Simulation summary

Ca2US4 (space group Pbam) by r2SCAN -> valence band effective density of states N_v at 300 K 2.3e+20 per cm³, energy separation to the next valence band of the same spin 0.00 eV, energy distance to the opposite-spin VBM 1.58 eV
LiCrGe2O6 (space group P21/c) by r²SCAN+U -> valence band effective density of states N_v at 300 K 3.6e+20 per cm³, energy separation to the next valence band of the same spin 0.00 eV, energy distance to the opposite-spin VBM 0.98 eV